First-principles data

With r2SCAN, we obtain for CdBeS2 in Pmc21 an isochoric specific heat capacity (298 K) of 0.454 kJ/(kg K). Calculations on Zn2VO4 in C2/m with r2SCAN+U yield an isochoric specific heat capacity (298 K) of 0.552 kJ/(kg K). Calculations on RbBe2F5 in C2 with r2SCAN yield an isochoric specific heat capacity (298 K) of 0.735 kJ/(kg K). Calculations on Mg5SeS4 in I4/mmm with r2SCAN yield an isochoric specific heat capacity (298 K) of 0.690 kJ/(kg K). Calculations on NaBaP in P-62m with r2SCAN+rVV10 yield an isochoric specific heat capacity (298 K) of 0.374 kJ/(kg K). With r2SCAN+rVV10, we obtain for cristobalite-like GeSe2 in I-42d an isochoric specific heat capacity (298 K) of 0.304 kJ/(kg K). Calculations on DyWO4Cl in C2/m with r2SCAN yield an isochoric specific heat capacity (298 K) of 0.309 kJ/(kg K). Calculations on AgNiAlF6 in P-31c with r2SCAN+U yield an isochoric specific heat capacity (298 K) of 0.595 kJ/(kg K). Calculations on BaSrS2 in P4/nmm with r2SCAN+rVV10 yield an isochoric specific heat capacity (298 K) of 0.329 kJ/(kg K). With r2SCAN, we obtain for Sr2Cu2CoO2Se2 in I4/mmm an isochoric specific heat capacity (298 K) of 0.376 kJ/(kg K). Calculations on NaYMgWO6 in P21 with r2SCAN yield an isochoric specific heat capacity (298 K) of 0.458 kJ/(kg K). Calculations on CuS2O5 in C2/c with r2SCAN+rVV10 yield an isochoric specific heat capacity (298 K) of 0.675 kJ/(kg K). Calculations on BaSrMgSbP in Cmc21 with r2SCAN+rVV10 yield an isochoric specific heat capacity (298 K) of 0.295 kJ/(kg K). With r2SCAN+U, we obtain for Sr8V6O19 in C2 an isochoric specific heat capacity (298 K) of 0.506 kJ/(kg K). With r2SCAN+rVV10, we obtain for RhSbSe4 in C2/m an isochoric specific heat capacity (298 K) of 0.262 kJ/(kg K). With r2SCAN, we obtain for yavapaiite-type BaGe(PO4)2 an isochoric specific heat capacity (298 K) of 0.486 kJ/(kg K). With r2SCAN+rVV10, we obtain for Ga2SbAs in I-42d an isochoric specific heat capacity (298 K) of 0.279 kJ/(kg K). With r2SCAN+rVV10, we obtain for CsOsH2Br8 in P-1 an isochoric specific heat capacity (298 K) of 0.274 kJ/(kg K).